Calculated properties

We ran WC on CaGa2Pt4Sr3 (C2) (remark: doubtful: it includes the strain energy of another functional's geometry) and found that its energy of mixing from Ca2Pt2Ga and Sr2Pt2Ga in the Immm structure is 6.602 meV/atom.